{"compound": "Bi2 S2 Se1", "space_group": "No. 71", "method": "MACE-MPA-0+D3(BJ) (machine-learned potential)", "unit cell volume [Å³]": 291.8, "number of atoms in the cell": 10, "volume per atom [Å³]": 29.18}
{"compound": "xanthiosite (Ni3(AsO4)2)", "space_group": "P21/c", "method": "r2SCAN+U", "unit cell volume [Å³]": 563.7, "number of formula units Z": 4, "volume per atom [Å³]": 10.84}
{"compound": "L11 PdPt", "space_group": "R-3m", "method": "MACE-MPA-0 (machine-learned potential)", "unit cell volume (hexagonal axes, Z = 3) [Å³]": 92.71}
{"compound": "Al3 Ga1 Se8 Sr2", "space_group": "No. 6", "method": "DFT-r2SCAN", "unit cell volume [Å³]": 380.2, "number of formula units Z": 1}
{"compound": "Sr3Co2AmO8", "space_group": "P1", "method": "r2SCAN+U", "unit cell volume (14 atoms) [Å³]": 182.4, "volume per atom [Å³]": 13.03}
{"compound": "Ca1 Cd1 K2 Sb2", "space_group": "No. 115", "method": "DFT-PBEsol", "unit cell volume [Å³]": 201.8, "number of atoms in the cell": 6}
{"compound": "Cs2InCl5", "space_group": "I4mm", "method": "DFT-r2SCAN", "unit cell volume (16 atoms) [Å³]": 586.0}
{"compound": "Al1 O6 Pt1 Ta1", "space_group": "No. 102", "method": "DFT-r2SCAN", "unit cell volume (18 atoms) [Å³]": 188.8}
{"compound": "Al3 Ir2 Pt1", "space_group": "No. 123", "method": "DFT-HSE06", "unit cell volume [Å³]": 82.40, "number of formula units Z": 1}
{"compound": "Cu1 Mo2 S6 Ta1", "space_group": "No. 193", "method": "r2SCAN+rVV10", "unit cell volume [Å³]": 337.2, "number of atoms in the cell": 20}
{"compound": "Al2 Gd1 Ni1", "space_group": "No. 63", "method": "DFT-r2SCAN", "unit cell volume (16 atoms) [Å³]": 288.3}
{"compound": "B-Ta2O5", "space_group": "C2/c", "method": "DFT-r2SCAN", "unit cell volume [Å³]": 335.3, "number of atoms in the cell": 28}